Formula & Symmetry & Case & Functional & Remark & Result \\
\hline
Al₃Au₃Sr & P2₁/m, #11 & - & r2SCAN meta-GGA & - & real relative permittivity (n² − k²) at 633 nm -8.5; imaginary part of the dielectric function at 633 nm 13 \\
amorphous Hf65Zr35 oxide & - & - & r2SCAN+rVV10 & a learned potential made the glass & mass per unit volume 7.97 g/cm^3 \\
La8Ge3PTe4 & R-3m & - & r2SCAN+rVV10 & - & unscreened free-electron (Drude) plasma energy 2.34 eV; lowest unscreened intraband plasma energy over electric-field directions 2.25 eV; lowest bulk plasmon energy 0.59 eV; transparency window width above the plasmon energy 0.02 eV; opaque-surface solar absorptance α_sol 66 %; visible light transmittance of a 10 nm film 48 % \\
fergusonite LaNbO4 & C2/c & +1.6% uniaxial strain along [001] & SevenNet-0 (machine-learned potential) & doubtful & E_strain 0.685 meV/atom; uniaxial stress (tension positive) 0.932 GPa \\